First-principles data

* Sc₃Mg₃PtSi₂ in P6̄2m: r2SCAN optical absorption per unit volume of a small spherical particle in water between 400 and 700 nm 16 μm²/μm³, optical absorption per unit volume of a small spherical particle in water between 700 and 1350 nm 4.9 μm²/μm³
* defect chalcopyrite CdAl₂Te₄, tellurium-site fluorine, at the defect's most favorable μ limit: r²SCAN+rVV10 with HSE06 band edges defect formation energy at mid-gap 1.95 eV
* K₂MgH₄ in I4/mmm, vacancy on the hydrogen sublattice, Wyckoff position 4e at (0, 0, 0.15), chemical potentials fixed by the host's decomposition products: r²SCAN with HSE06 band edges defect formation energy at mid-gap 0.27 eV
* La₅O₂NS₄ in C2/m: r2SCAN root mean square displacement (RMSD) of La along the crystallographic a axis at 298 K 0.077 Å, rms displacement of La along the b axis at 298 K 0.074 Å, rms displacement of La along c at 298 K 0.082 Å, root mean square displacement (RMSD) of O along the crystallographic a axis at 298 K 0.091 Å, rms displacement of O along the b axis at 298 K 0.087 Å, rms displacement of O along c at 298 K 0.088 Å
* chromium diselenide in R3m: r²SCAN+rVV10 phonon free energy at 50 K 35 meV per atom, phonon free energy at 100 K 31 meV per atom, phonon free energy at 200 K 15 meV per atom, phonon free energy at 298 K -13 meV per atom, phonon free energy at 600 K -139 meV per atom, phonon free energy at 1000 K -365 meV per atom
* BaRu₂H₆ in P4₁2₁2: r2SCAN mean atomic volume 9.5 Å³ per atom
* NaH₄I in Immm: r²SCAN+rVV10 (remark: The exfoliation energy lies outside the usual range, so it may be wrong) layer thickness d (between outermost atomic centres) 5.16 Å, bulk layer spacing d 6.42 Å, distance of closest approach between atoms of different layers 2.95 Å
* ordered Cs₂NaSb₀.₅P₀.₅ in P6̄m2: N12 (remark: doubtful) m_h* (harmonic average over directions) 0.671 m_0
* Ba₂B₁₀O₁₇ in P1̄, geometry optimized with r2SCAN: evGW0 calculated minimum vertical gap between the valence and conduction bands 9.46 eV
* ordered HfSe₁.₂₅Te₀.₇₅ in P3m1: LDA (remark: doubtful: the average over energy may be far from the value at the Fermi level itself, and can even change the other way) average DOS within approximately ±0.4 eV of the Fermi level 0.235 states/eV per atom
* yttrium thiophosphate in P2₁/c: r²SCAN+rVV10 m_h* (∥ b) 1.1 m_0, hole effective mass at 13° from the normal to the ab plane 1.3 m_0, hole effective mass at 13° from the a axis 8.0 m_0
* σ-Ni2P2O7 in P21/c: r²SCAN+U phonon free energy at 50 K 92 meV per atom, phonon free energy at 100 K 91 meV per atom, phonon free energy at 200 K 84 meV per atom, phonon free energy at 298 K 71 meV per atom, phonon free energy at 600 K -1 meV per atom, phonon free energy at 1000 K -147 meV per atom
* NaZr₂AsTe₂ in R3̄m: PBEsol + SOC Δ_SC 0.077 meV, superconducting London penetration depth 84 nm, SC coherence length (ξ) 900 nm, electronic heat capacity coefficient renormalised by electron-phonon coupling 6.7 mJ/(K² mol of formula units), N_↑(E_F) + N_↓(E_F) 0.33 per eV per atom, plasma energy ħω_p 2.8 eV
* TlGeI₃ in R3̄: PBEsol m_h* (harmonic average over directions) 0.377 m_0, Hill-averaged shear modulus G_H 4.44 GPa, Young's modulus (Voigt–Reuss–Hill average) 12.24 GPa, stiffness matrix element C11 19.51 GPa, stiffness matrix element C12 13.15 GPa
* RbPuGeSe₃ in P2₁/m: r²SCAN+rVV10 shifted to the HSE06 gap n at 589 nm along the indicatrix axis 17° from the crystallographic c axis 2.51, real part of the refractive index at 589 nm with the electric field 35° off the a axis 2.92, n_b(589 nm) 3.29
* Hf₄GaGe₇ in I4̄m2: r2SCAN elastic stiffness constant C11 234 GPa, elastic stiffness constant C12 92.4 GPa, elastic stiffness constant C13 69.8 GPa, elastic stiffness constant C33 181 GPa, elastic stiffness constant C44 81.0 GPa, elastic stiffness constant C66 114 GPa
* Cd₃Mn₂Te₅ in I4̄m2: r²SCAN+rVV10 mean atomic volume 33.0 Å³ per atom
* Sr2GaRuO6 in C2/m: r²SCAN + SOC magnetic anisotropy constant K 0.26 MJ/m³, magnetic anisotropy ΔE 0.20 meV per magnetic atom
* Ti₃VFe₈ in R3m: r2SCAN EFG V_zz (V) 0.27 ×10²¹ V/m², asymmetry parameter η of the V EFG tensor 0.00, V NQCC (absolute value) 0.334 MHz, V NQR frequency ν_NQR (highest line) 0.072 MHz
* Nb₃BrCl₇ in Cm: r²SCAN+rVV10 intralayer hole effective mass 2.7 m_0, valence-band density-of-states effective mass 1.8 m_0, valence band effective density of states N_v at 300 K 5.9e+19 cm^-3, ΔE to next VB (same spin) 1.13 eV, energy separation between the spin-up and spin-down valence-band maxima 0.97 eV
* BaPdAl₂ in Cmcm: r2SCAN (remark: metallic, and in good metals electrons carry most of the heat) B/G 1.91, v_l 4.31 km s⁻¹, speed of sound (transverse waves) 2.39 km s⁻¹, average sound velocity 2.67 km s⁻¹, Debye temperature T_D 273 K, amorphous limit of the lattice thermal conductivity 0.60 W m⁻¹ K⁻¹
* chromium(III) oxide chloride in Pmmn, absolute temperature 300 K: r²SCAN+U+rVV10 a-axis lattice thermal conductivity of a single 100 nm grain 25 W m⁻¹ K⁻¹, grain-interior phonon thermal conductivity parallel to b at 100 nm grain size 18 W m⁻¹ K⁻¹, lattice thermal conductivity along the c axis within a single 100 nm grain 0.86 W m⁻¹ K⁻¹
* CaV₂O₄ in P1: r²SCAN+U Bader partial charge averaged over Ca sites 1.56 e, Bader partial charge averaged over V sites 1.92 e, Bader partial charge averaged over O sites -1.35 e
* stannous selenide in I4/m, absolute temperature 300 K: r²SCAN+rVV10 ω at 50% κ_ph accumulation (100 nm grains) 31 cm⁻¹, ω at 90% κ_ph accumulation (100 nm grains) 127 cm⁻¹